Calculated properties

CrB-type niobium monoboride [Cmcm], uniaxial strain ∥ [010]: -0.5%
functional: SevenNet-0 (machine-learned potential)
frequency of the lowest Γ-point optical mode (negative values denote imaginary frequencies): 131.4 cm⁻¹

Co<sub>5</sub>NiTa<sub>2</sub>Ti<sub>2</sub> [P4mm]
functional: PET-OMat-S (machine-learned potential)
frequency of the lowest Γ-point optical mode (negative values denote imaginary frequencies): 54.40 cm⁻¹

TiPdGe [F-43m], at 20 GPa
functional: PBEsol
frequency of the lowest Γ-point optical mode (negative values denote imaginary frequencies): 252.1 cm⁻¹
κ<sub>l</sub>,avg (300 K): 42.50 W/m-K
average lattice thermal conductivity of the isotopically pure crystal at room temperature: 45.46 W/m-K

Ag<sub>2</sub>InMg [Fm-3m]
functional: PET-OMAD-S (machine-learned potential)
frequency of the lowest Γ-point optical mode (negative values denote imaginary frequencies): 80.41 cm⁻¹

tetragonal barium peroxide, (001) biaxial strain, ε = -2.4%
functional: PBEsol
frequency of the lowest Γ-point optical mode (negative values denote imaginary frequencies): 166.1 cm⁻¹
κ<sub>l</sub>,avg (300 K): 6.847 W/m-K
κ<sub>lat</sub> ⊥ c at room temperature: 7.744 W/m-K
c-axis lattice thermal conductivity at room temperature: 5.054 W/m-K
average lattice thermal conductivity of the isotopically pure crystal at room temperature: 6.877 W/m-K

wurtzite boron phosphide
functional: vdW-DF-cx
frequency of the lowest Γ-point optical mode (negative values denote imaginary frequencies): 207.2 cm⁻¹

InPd [P-6m2], lattice parameters set to LiPd values
functional: PET-OMat-S (machine-learned potential)
frequency of the lowest Γ-point optical mode (negative values denote imaginary frequencies): 150.2 cm⁻¹

antifluorite rubidium selenide [Fm-3m]
functional: PBEsol
frequency of the lowest Γ-point optical mode (negative values denote imaginary frequencies): 78.42 cm⁻¹

N<sub>3</sub>Ta<sub>2</sub>V [P-6]
functional: MACE-MPA-0 (machine-learned potential)
frequency of the lowest Γ-point optical mode (negative values denote imaginary frequencies): 67.83 cm⁻¹

CdSe<sub>2</sub>Zn [P-4m2]
functional: PET-MAD-S 1.6 (machine-learned potential)
frequency of the lowest Γ-point optical mode (negative values denote imaginary frequencies): 55.61 cm⁻¹

CN<sub>3</sub>Nb<sub>4</sub> [P-3m1]
functional: SevenNet-0 (machine-learned potential)
frequency of the lowest Γ-point optical mode (negative values denote imaginary frequencies): 75.48 cm⁻¹

S<sub>4</sub>SnTi [P-3m1], (0001) biaxial strain, ε = +2.4%
functional: PBE+D3(BJ)
frequency of the lowest Γ-point optical mode (negative values denote imaginary frequencies): 30.63 cm⁻¹

rock-salt NbC [Fm-3m], -0.8% biaxial strain in the (111) plane
functional: PET-OMat-S (machine-learned potential)
frequency of the lowest Γ-point optical mode (negative values denote imaginary frequencies): 483.8 cm⁻¹

FeAs2 [Pnnm]
functional: PBEsol
frequency of the lowest Γ-point optical mode (negative values denote imaginary frequencies): 128.5 cm⁻¹
κ<sub>l</sub>,avg (300 K): 38.03 W/m-K
average lattice thermal conductivity of the isotopically pure crystal at room temperature: 38.27 W/m-K

BaAlGeH [P3m1]
functional: PBE+D3(BJ)
frequency of the lowest Γ-point optical mode (negative values denote imaginary frequencies): 111.0 cm⁻¹

C<sub>4</sub>MoTaW<sub>2</sub> [Pmm2]
functional: PBEsol
frequency of the lowest Γ-point optical mode (negative values denote imaginary frequencies): 153.1 cm⁻¹
electron-phonon coupling parameter: 0.347
electron mean free path λ (300 K): 8.505 nm